1. AlNbCN (space group P-6m2): PBEsol unit cell volume 78.88 Å³, number of atoms in the cell 8